Crystal  Symmetry  Case  Theory  Result
Co1.5Cu0.5MnSn  Fm-3m  random alloy  r2SCAN  mean nearest neighbour distances (Co–Mn) 2.60 Å; mean nearest neighbour distances (Co–Sn) 2.61 Å; mean nearest neighbour distances (Cu–Mn) 2.65 Å; mean nearest neighbour distances (Cu–Sn) 2.64 Å
V0.5Nb1.5GaC  P6_3/mmc  random alloy  r2SCAN  mean nearest neighbour distances (V–C) 2.06 Å; mean nearest neighbour distances (Nb–C) 2.17 Å
CdSn0.5Si0.5P2  I-42d  random alloy  r²SCAN+rVV10  mean nearest neighbour distances (Sn–P) 2.50 Å; mean nearest neighbour distances (Si–P) 2.27 Å